We ran r²SCAN on Zr$_7$N$_8$ (P$\bar{1}$, triclinic) (remark: metallic, and in good metals electrons carry most of the heat) and found that its bulk/shear modulus ratio is 1.53, its longitudinal sound velocity v$_L$ is 8.17 km/s, its transverse speed of sound is 4.83 km/s, its average elastic wave velocity v$_m$ is 5.35 km/s, its Debye temperature T$_D$ is 683 K and its minimum lattice contribution to the thermal conductivity is 1.8 W/(m K).
We ran r²SCAN on MnV$_4$S$_8$ (P6$_3$/mmc, hexagonal) and found that its bulk/shear modulus ratio is 1.29, its longitudinal sound velocity v$_L$ is 5.61 km/s, its transverse speed of sound is 3.46 km/s, its average elastic wave velocity v$_m$ is 3.82 km/s, its Debye temperature T$_D$ is 441 K and its minimum lattice contribution to the thermal conductivity is 1.0 W/(m K).
We ran r²SCAN on Fe$_4$Ir$_5$Ga (P4/mmm, tetragonal) (remark: metallic, and in good metals electrons carry most of the heat) and found that its bulk/shear modulus ratio is 2.70, its longitudinal sound velocity v$_L$ is 4.98 km/s, its transverse speed of sound is 2.48 km/s, its average elastic wave velocity v$_m$ is 2.78 km/s, its Debye temperature T$_D$ is 348 K and its minimum lattice contribution to the thermal conductivity is 0.98 W/(m K).
When GdBi$_3$O$_4$Cl$_4$ (Pmm2, orthorhombic) is calculated with r2SCAN+rVV10, the bulk/shear modulus ratio is 1.70, the longitudinal sound velocity v$_L$ is 3.80 km/s, the transverse speed of sound is 2.18 km/s, the average elastic wave velocity v$_m$ is 2.42 km/s, the Debye temperature T$_D$ is 274 K and the minimum lattice contribution to the thermal conductivity is 0.65 W/(m K).
We ran r²SCAN on Mg2ScNbN4 (P2/m) and found that its bulk/shear modulus ratio is 1.35, its longitudinal sound velocity v$_L$ is 9.14 km/s, its transverse speed of sound is 5.58 km/s, its average elastic wave velocity v$_m$ is 6.16 km/s, its Debye temperature T$_D$ is 833 K and its minimum lattice contribution to the thermal conductivity is 2.3 W/(m K).
We ran r²SCAN on tetragonal TbFe₂Si₂ (terbium iron silicide) (I4/mmm) (remark: metallic, and in good metals electrons carry most of the heat) and found that its bulk/shear modulus ratio is 1.81, its longitudinal sound velocity v$_L$ is 5.74 km/s, its transverse speed of sound is 3.24 km/s, its average elastic wave velocity v$_m$ is 3.60 km/s, its Debye temperature T$_D$ is 428 K and its minimum lattice contribution to the thermal conductivity is 1.1 W/(m K).
We ran r²SCAN on TaO(PO$_4$) (Cc, monoclinic) and found that its bulk/shear modulus ratio is 1.46, its longitudinal sound velocity v$_L$ is 5.34 km/s, its transverse speed of sound is 3.20 km/s, its average elastic wave velocity v$_m$ is 3.54 km/s, its Debye temperature T$_D$ is 451 K and its minimum lattice contribution to the thermal conductivity is 1.2 W/(m K).
We ran r²SCAN on TiFeRhGa (F$\bar{4}$3m, cubic) and found that its bulk/shear modulus ratio is 1.61, its longitudinal sound velocity v$_L$ is 6.20 km/s, its transverse speed of sound is 3.61 km/s, its average elastic wave velocity v$_m$ is 4.01 km/s, its Debye temperature T$_D$ is 506 K and its minimum lattice contribution to the thermal conductivity is 1.3 W/(m K).
We ran r²SCAN on Ca$_2$PtGa$_3$ (P6$_3$/mmc, hexagonal) (remark: metallic, and in good metals electrons carry most of the heat) and found that its bulk/shear modulus ratio is 1.52, its longitudinal sound velocity v$_L$ is 4.64 km/s, its transverse speed of sound is 2.74 km/s, its average elastic wave velocity v$_m$ is 3.04 km/s, its Debye temperature T$_D$ is 338 K and its minimum lattice contribution to the thermal conductivity is 0.79 W/(m K).
When LaPd$_2$PtSi (I4mm, tetragonal) is calculated with r²SCAN (remark: metallic, and in good metals electrons carry most of the heat), the bulk/shear modulus ratio is 2.99, the longitudinal sound velocity v$_L$ is 4.40 km/s, the transverse speed of sound is 2.12 km/s, the average elastic wave velocity v$_m$ is 2.38 km/s, the Debye temperature T$_D$ is 267 K and the minimum lattice contribution to the thermal conductivity is 0.68 W/(m K).
We ran r²SCAN on NiRh$_2$InC (P4/mmm, tetragonal) (remark: metallic, and in good metals electrons carry most of the heat) and found that its bulk/shear modulus ratio is 3.51, its longitudinal sound velocity v$_L$ is 5.53 km/s, its transverse speed of sound is 2.51 km/s, its average elastic wave velocity v$_m$ is 2.83 km/s, its Debye temperature T$_D$ is 360 K and its minimum lattice contribution to the thermal conductivity is 1.1 W/(m K).
We ran r2SCAN+rVV10 on C$_4$H$_{12}$Cl$_2$FeO$_4$ (P2$_1$/c, monoclinic) and found that its bulk/shear modulus ratio is 1.75, its longitudinal sound velocity v$_L$ is 4.06 km/s, its transverse speed of sound is 2.31 km/s, its average elastic wave velocity v$_m$ is 2.57 km/s, its Debye temperature T$_D$ is 361 K and its minimum lattice contribution to the thermal conductivity is 1.1 W/(m K).
We ran r²SCAN on Np$_2$Tc$_3$Si$_4$ (P2$_1$/c, monoclinic) (remark: metallic, and in good metals electrons carry most of the heat) and found that its bulk/shear modulus ratio is 1.81, its longitudinal sound velocity v$_L$ is 5.15 km/s, its transverse speed of sound is 2.91 km/s, its average elastic wave velocity v$_m$ is 3.23 km/s, its Debye temperature T$_D$ is 376 K and its minimum lattice contribution to the thermal conductivity is 0.93 W/(m K).
When GaNbS2 (P-6m2) is calculated with r²SCAN (remark: metallic, and in good metals electrons carry most of the heat), the bulk/shear modulus ratio is 1.47, the longitudinal sound velocity v$_L$ is 4.57 km/s, the transverse speed of sound is 2.73 km/s, the average elastic wave velocity v$_m$ is 3.02 km/s, the Debye temperature T$_D$ is 333 K and the minimum lattice contribution to the thermal conductivity is 0.77 W/(m K).
When YBi2NiO6 (R3) is calculated with r2SCAN+U, the bulk/shear modulus ratio is 3.04, the longitudinal sound velocity v$_L$ is 4.72 km/s, the transverse speed of sound is 2.26 km/s, the average elastic wave velocity v$_m$ is 2.54 km/s, the Debye temperature T$_D$ is 314 K and the minimum lattice contribution to the thermal conductivity is 0.89 W/(m K).
We ran r²SCAN on AgSn2(PO4)3 (R-3c) and found that its bulk/shear modulus ratio is 2.42, its longitudinal sound velocity v$_L$ is 7.08 km/s, its transverse speed of sound is 3.65 km/s, its average elastic wave velocity v$_m$ is 4.09 km/s, its Debye temperature T$_D$ is 510 K and its minimum lattice contribution to the thermal conductivity is 1.4 W/(m K).
We ran r2SCAN+rVV10 on LiBC$_2$O$_4$F$_2$·2H$_2$O (P2$_1$/c, monoclinic) and found that its bulk/shear modulus ratio is 2.31, its longitudinal sound velocity v$_L$ is 4.07 km/s, its transverse speed of sound is 2.13 km/s, its average elastic wave velocity v$_m$ is 2.38 km/s, its Debye temperature T$_D$ is 336 K and its minimum lattice contribution to the thermal conductivity is 1.0 W/(m K).
When RbKZn$_2$Sb$_2$ (P$\bar{3}$m1, trigonal) is calculated with r2SCAN+rVV10, the bulk/shear modulus ratio is 1.39, the longitudinal sound velocity v$_L$ is 3.67 km/s, the transverse speed of sound is 2.22 km/s, the average elastic wave velocity v$_m$ is 2.46 km/s, the Debye temperature T$_D$ is 231 K and the minimum lattice contribution to the thermal conductivity is 0.45 W/(m K).
We ran r²SCAN on Mg$_2$CoAuN (P4/mmm, tetragonal) (remark: metallic, and in good metals electrons carry most of the heat) and found that its bulk/shear modulus ratio is 1.76, its longitudinal sound velocity v$_L$ is 5.18 km/s, its transverse speed of sound is 2.94 km/s, its average elastic wave velocity v$_m$ is 3.27 km/s, its Debye temperature T$_D$ is 408 K and its minimum lattice contribution to the thermal conductivity is 1.1 W/(m K).
We ran r²SCAN on Mg$_2$Pt$_2$Zn (Immm, orthorhombic) (remark: metallic, and in good metals electrons carry most of the heat) and found that its bulk/shear modulus ratio is 2.53, its longitudinal sound velocity v$_L$ is 4.22 km/s, its transverse speed of sound is 2.15 km/s, its average elastic wave velocity v$_m$ is 2.40 km/s, its Debye temperature T$_D$ is 278 K and its minimum lattice contribution to the thermal conductivity is 0.72 W/(m K).
We ran r²SCAN on Ho2Ti3Si4 (P41212) (remark: metallic, and in good metals electrons carry most of the heat) and found that its bulk/shear modulus ratio is 1.40, its longitudinal sound velocity v$_L$ is 6.20 km/s, its transverse speed of sound is 3.75 km/s, its average elastic wave velocity v$_m$ is 4.15 km/s, its Debye temperature T$_D$ is 474 K and its minimum lattice contribution to the thermal conductivity is 1.1 W/(m K).
We ran r²SCAN on Sc$_5$ZrZn$_6$ (Cmmm, orthorhombic) (remark: metallic, and in good metals electrons carry most of the heat) and found that its bulk/shear modulus ratio is 1.87, its longitudinal sound velocity v$_L$ is 5.28 km/s, its transverse speed of sound is 2.95 km/s, its average elastic wave velocity v$_m$ is 3.29 km/s, its Debye temperature T$_D$ is 370 K and its minimum lattice contribution to the thermal conductivity is 0.89 W/(m K).
We ran r²SCAN on NaNb$_3$Cl$_8$ (R$\bar{3}$m, rhombohedral) and found that its bulk/shear modulus ratio is 1.75, its longitudinal sound velocity v$_L$ is 3.65 km/s, its transverse speed of sound is 2.08 km/s, its average elastic wave velocity v$_m$ is 2.31 km/s, its Debye temperature T$_D$ is 240 K and its minimum lattice contribution to the thermal conductivity is 0.53 W/(m K).
When MgCoF$_6$ (P$\bar{3}$1c, trigonal) is calculated with r2SCAN+U, the bulk/shear modulus ratio is 1.30, the longitudinal sound velocity v$_L$ is 5.23 km/s, the transverse speed of sound is 3.22 km/s, the average elastic wave velocity v$_m$ is 3.56 km/s, the Debye temperature T$_D$ is 477 K and the minimum lattice contribution to the thermal conductivity is 1.3 W/(m K).
When scheelite-type YAsO$_4$ is calculated with r²SCAN, the bulk/shear modulus ratio is 2.08, the longitudinal sound velocity v$_L$ is 6.95 km/s, the transverse speed of sound is 3.77 km/s, the average elastic wave velocity v$_m$ is 4.20 km/s, the Debye temperature T$_D$ is 552 K and the minimum lattice contribution to the thermal conductivity is 1.6 W/(m K).
We ran r²SCAN on Ti$_3$PtN (Pm$\bar{3}$m, cubic) (remark: metallic, and in good metals electrons carry most of the heat) and found that its bulk/shear modulus ratio is 1.92, its longitudinal sound velocity v$_L$ is 6.53 km/s, its transverse speed of sound is 3.62 km/s, its average elastic wave velocity v$_m$ is 4.03 km/s, its Debye temperature T$_D$ is 503 K and its minimum lattice contribution to the thermal conductivity is 1.3 W/(m K).
When Na$_2$Mn$_3$Cl$_8$ (R$\bar{3}$m, rhombohedral) is calculated with r2SCAN+U, the bulk/shear modulus ratio is 2.52, the longitudinal sound velocity v$_L$ is 3.98 km/s, the transverse speed of sound is 2.03 km/s, the average elastic wave velocity v$_m$ is 2.27 km/s, the Debye temperature T$_D$ is 234 K and the minimum lattice contribution to the thermal conductivity is 0.53 W/(m K).
We ran r²SCAN on Ca4Cr7Al51 (P-3m1) (remark: metallic, and in good metals electrons carry most of the heat) and found that its bulk/shear modulus ratio is 1.42, its longitudinal sound velocity v$_L$ is 7.16 km/s, its transverse speed of sound is 4.32 km/s, its average elastic wave velocity v$_m$ is 4.78 km/s, its Debye temperature T$_D$ is 557 K and its minimum lattice contribution to the thermal conductivity is 1.4 W/(m K).
When Ti$_3$RhAl$_2$N (Fd$\bar{3}$m, cubic) is calculated with r²SCAN (remark: metallic, and in good metals electrons carry most of the heat), the bulk/shear modulus ratio is 1.63, the longitudinal sound velocity v$_L$ is 7.80 km/s, the transverse speed of sound is 4.53 km/s, the average elastic wave velocity v$_m$ is 5.03 km/s, the Debye temperature T$_D$ is 629 K and the minimum lattice contribution to the thermal conductivity is 1.7 W/(m K).
We ran r²SCAN on LaRh4Cu (P-6m2) (remark: metallic, and in good metals electrons carry most of the heat) and found that its bulk/shear modulus ratio is 2.49, its longitudinal sound velocity v$_L$ is 5.15 km/s, its transverse speed of sound is 2.63 km/s, its average elastic wave velocity v$_m$ is 2.95 km/s, its Debye temperature T$_D$ is 342 K and its minimum lattice contribution to the thermal conductivity is 0.88 W/(m K).
When BiTa$_7$O$_{19}$ (P$\bar{6}$c2, hexagonal) is calculated with r²SCAN, the bulk/shear modulus ratio is 5.63, the longitudinal sound velocity v$_L$ is 5.31 km/s, the transverse speed of sound is 2.01 km/s, the average elastic wave velocity v$_m$ is 2.28 km/s, the Debye temperature T$_D$ is 293 K and the minimum lattice contribution to the thermal conductivity is 0.97 W/(m K).
When TiMnRhGe (F$\bar{4}$3m, cubic) is calculated with r²SCAN, the bulk/shear modulus ratio is 1.91, the longitudinal sound velocity v$_L$ is 6.55 km/s, the transverse speed of sound is 3.64 km/s, the average elastic wave velocity v$_m$ is 4.06 km/s, the Debye temperature T$_D$ is 512 K and the minimum lattice contribution to the thermal conductivity is 1.4 W/(m K).